First-principles data

Cd2SnGeN4 (Pmn2_1) was studied in HSE06, where its unit cell volume equals 227.4 Å³ and its number of formula units Z equals 2.